Calculated properties

formula & symmetry & method & result \\
\hline
LiPSe$_{2}$ & C2/m, monoclinic & PET-OMat-S (machine-learned potential) & cell volume (Z = 4) 345.5 Å³ \\
InGa2N3 & Cm & PET-OMat-S (machine-learned potential) & cell volume 315.5 Å³; number of atoms in the cell 24; volume per atom 13.15 Å³ \\
Ba$_{3}$Sb$_{2}$ (tribarium diantimonide) & Cmcm, orthorhombic & r2SCAN & cell volume V (Z = 4) 944.8 Å³; volume per atom 47.24 Å³ \\
AgFO$_{2}$Se & P2$_{1}$/m, monoclinic & r2SCAN & unit cell volume (10 atoms) 156.5 Å³ \\
Hf$_{3}$In$_{2}$Ir$_{2}$MgNi & Amm2, orthorhombic & PBEsol & cell volume (18 atoms) 316.9 Å³ \\
Br$_{4}$Ca$_{3}$Cl$_{4}$Sr & Cm, monoclinic & r2SCAN & unit-cell volume 708.9 Å³; number of atoms in the cell 24 \\
ScTaO4 & I-4m2 & vdW-DF2 & unit cell volume (Z = 2) 167.8 Å³ \\
intermetallic IrCoNi$_{2}$Al$_{4}$ & Cm, monoclinic & r2SCAN & conventional cell volume (32 atoms) 391.6 Å³ \\
intermetallic Pt$_{5}$LiAg$_{2}$ & I4/mmm, tetragonal & r2SCAN & cell volume V (Z = 2) 243.6 Å³ \\
HInO$_{4}$Se & P-1, triclinic & r²SCAN+rVV10 & unit cell volume 355.3 Å³; number of atoms in the cell 28; volume per atom 12.69 Å³ \\
As$_{2}$Pd$_{8}$Si$_{3}$Y$_{2}$ & Cmce, orthorhombic & r2SCAN & volume of the conventional unit cell (60 atoms) 1021 Å³; volume per atom 17.02 Å³ \\
Zn29PdO30 & Cm & r2SCAN & unit cell volume (Z = 2) 1415 Å³ \\
α-niobium hemicarbide & Pnma, orthorhombic & BEEF-vdW & conventional cell volume (12 atoms) 169.7 Å³ \\
BaPt2Zn2 & I4/mmm & HISS & cell volume V (Z = 2) 211.3 Å³ \\
FeO$_{4}$Si & C2/c, monoclinic & r²SCAN+U & volume of the unit cell (Z = 4) 252.7 Å³ \\
antiperovskite HNa$_{3}$Te & - & r²SCAN+rVV10 & volume of the unit cell (Z = 1) 103.5 Å³ \\
calcium manganese rhodium silicide CaMnRhSi$_{2}$ & I-4m2, tetragonal & r2SCAN & conventional cell volume (Z = 2) 166.3 Å³ \\
intermetallic Co$_{9}$Cu & Amm2, orthorhombic & PET-OMat-S (machine-learned potential) & unit cell volume (Z = 2) 218.1 Å³ \\
cerium nickel phosphide CeNiP$_{2}$ & I-4m2, tetragonal & r2SCAN & cell volume 136.9 Å³; number of atoms in the cell 8 \\
MnFe6Ge6 & P6/mmm & r2SCAN & cell volume (13 atoms) 176.2 Å³ \\
S$_{2}$SeSn$_{5}$Te$_{2}$ & C2/m, monoclinic & MACE-MPA-0 (machine-learned potential) & unit cell volume (20 atoms) 571.2 Å³ \\
intermetallic MnFe$_{4}$Al$_{3}$ & P4/mmm, tetragonal & PET-OMat-S (machine-learned potential) & volume of the unit cell 92.64 Å³; number of atoms in the cell 8 \\
barium gadolinium oxide BaGdO$_{3}$ & R-3c, rhombohedral & r2SCAN & volume of the unit cell (hexagonal axes, 30 atoms) 501.6 Å³ \\
intermetallic Ag$_{4}$Cu$_{5}$ & P-1, triclinic & PBEsol & conventional cell volume (9 atoms) 124.3 Å³ \\
intermetallic YZrCu$_{2}$Ga$_{2}$ & P-6m2, hexagonal & r2SCAN & conventional cell volume 107.5 Å³; number of formula units Z 1; volume per atom 17.92 Å³ \\
barium calcium lead telluride Ba$_{2}$CaPbTe$_{4}$ & P2/m, monoclinic & r²SCAN+rVV10 & conventional cell volume 303.9 Å³; number of formula units Z 1 \\
intermetallic Sr$_{4}$Rh$_{9}$Ga$_{5}$ & R-3m, rhombohedral & r2SCAN & unit cell volume (hexagonal axes, 54 atoms) 979.0 Å³ \\
tetragonal spinel CuO$_{4}$Rh$_{2}$ & - & HSE06 & conventional cell volume (Z = 4) 300.7 Å³; volume per atom 10.74 Å³ \\
GeHf$_{4}$N$_{3}$ & P6$_{3}$/mmc, hexagonal & r2SCAN & unit cell volume 213.6 Å³; number of formula units Z 2; volume per atom 13.35 Å³ \\
hafnium indium nitride HfIn$_{3}$N$_{4}$ & Pm-3m, cubic & r2SCAN & conventional cell volume (Z = 1) 102.1 Å³ \\
Br$_{2}$Cl$_{2}$Te & I-42m, tetragonal & r²SCAN+rVV10 & volume of the unit cell 1311 Å³; number of formula units Z 8 \\
BaAlGaO4 & P63 & r2SCAN & cell volume (Z = 2) 215.6 Å³ \\